Calculated properties

| compound | method | remark | result |
|---|---|---|---|
| amorphous (HfO2)0.841(SiO2)0.133(Y2O3)0.026 | r²SCAN+rVV10 | a learned potential made the glass; this method failed its lab check; its conductivities tend to be low | Allen-Feldman thermal conductivity at 100 K 0.384 W/(m·K); Allen-Feldman thermal conductivity at 150 K 0.527 W/(m·K); Allen-Feldman thermal conductivity at 200 K 0.635 W/(m·K); Allen-Feldman thermal conductivity at 250 K 0.713 W/(m·K); Allen-Feldman thermal conductivity at 400 K 0.843 W/(m·K); Allen-Feldman thermal conductivity at 500 K 0.883 W/(m·K) |
| amorphous Hf40Si34Al26 oxynitride with 50% N | r²SCAN+rVV10 | a learned potential made the glass; this method failed its lab check; its conductivities tend to be low | Allen-Feldman thermal conductivity at 600 K 0.953 W/(m·K) |
| amorphous B26C65N9 (ρ = 2.812 g/cm³) | r²SCAN+rVV10 | a learned potential made the glass; this method failed its lab check; its conductivities tend to be low | Allen-Feldman thermal conductivity at 100 K 0.459 W/(m·K); Allen-Feldman thermal conductivity at 150 K 0.884 W/(m·K); Allen-Feldman thermal conductivity at 200 K 1.32 W/(m·K); Allen-Feldman thermal conductivity at 250 K 1.72 W/(m·K); Allen-Feldman thermal conductivity at 400 K 2.55 W/(m·K); Allen-Feldman thermal conductivity at 500 K 2.87 W/(m·K) |
| amorphous Zr0.64Y0.36O1.324N0.331 | r²SCAN+rVV10 | a learned potential made the glass; this method failed its lab check; its conductivities tend to be low | Allen-Feldman thermal conductivity at 100 K 0.493 W/(m·K); Allen-Feldman thermal conductivity at 150 K 0.684 W/(m·K); Allen-Feldman thermal conductivity at 200 K 0.814 W/(m·K); Allen-Feldman thermal conductivity at 250 K 0.902 W/(m·K); Allen-Feldman thermal conductivity at 400 K 1.03 W/(m·K); Allen-Feldman thermal conductivity at 500 K 1.07 W/(m·K) |
| amorphous In82W18 oxide | r²SCAN+rVV10 | a learned potential made the glass; this method failed its lab check; its conductivities tend to be low | Allen-Feldman thermal conductivity at 600 K 0.822 W/(m·K) |
| amorphous Si0.64Al0.27Ca0.09O1.226N0.366 | r²SCAN+rVV10 | a learned potential made the glass; this method failed its lab check; its conductivities tend to be low | Allen-Feldman thermal conductivity at 600 K 1.27 W/(m·K) |
| amorphous Si0.81Mg0.19O0.417N0.929 | r²SCAN+rVV10 | a learned potential made the glass; this method failed its lab check; its conductivities tend to be low | Allen-Feldman thermal conductivity at 100 K 0.480 W/(m·K); Allen-Feldman thermal conductivity at 150 K 0.763 W/(m·K); Allen-Feldman thermal conductivity at 200 K 0.978 W/(m·K); Allen-Feldman thermal conductivity at 250 K 1.14 W/(m·K); Allen-Feldman thermal conductivity at 400 K 1.42 W/(m·K); Allen-Feldman thermal conductivity at 500 K 1.52 W/(m·K) |
| amorphous (ZnO)0.503(SnO2)0.251(In2O3)0.093(WO3)0.153 | r²SCAN+rVV10 | a learned potential made the glass; this method failed its lab check; its conductivities tend to be low | Allen-Feldman thermal conductivity at 600 K 0.800 W/(m·K) |
| amorphous (HfO2)0.469(ZrO2)0.296(Ta2O5)0.13(Nb2O5)0.105 | r²SCAN+rVV10 | a learned potential made the glass; this method failed its lab check; its conductivities tend to be low | Allen-Feldman thermal conductivity at 600 K 0.978 W/(m·K) |
| amorphous (HfO2)0.408(Al2O3)0.197(SiO2)0.276(Y2O3)0.118 | r²SCAN+rVV10 | a learned potential made the glass; this method failed its lab check; its conductivities tend to be low | Allen-Feldman thermal conductivity at 600 K 0.945 W/(m·K) |
| amorphous (ZrO2)0.613(Bi2O3)0.227(TiO2)0.16 | r²SCAN+rVV10 | a learned potential made the glass; this method failed its lab check; its conductivities tend to be low | Allen-Feldman thermal conductivity at 100 K 0.362 W/(m·K); Allen-Feldman thermal conductivity at 150 K 0.506 W/(m·K); Allen-Feldman thermal conductivity at 200 K 0.611 W/(m·K); Allen-Feldman thermal conductivity at 250 K 0.685 W/(m·K); Allen-Feldman thermal conductivity at 400 K 0.799 W/(m·K); Allen-Feldman thermal conductivity at 500 K 0.834 W/(m·K) |
| amorphous Ge8Sb8Te84 | r²SCAN+rVV10 | a learned potential made the glass; this method failed its lab check; its conductivities tend to be low | Allen-Feldman thermal conductivity at 100 K 0.129 W/(m·K); Allen-Feldman thermal conductivity at 150 K 0.133 W/(m·K); Allen-Feldman thermal conductivity at 200 K 0.134 W/(m·K); Allen-Feldman thermal conductivity at 250 K 0.135 W/(m·K); Allen-Feldman thermal conductivity at 400 K 0.136 W/(m·K); Allen-Feldman thermal conductivity at 500 K 0.136 W/(m·K) |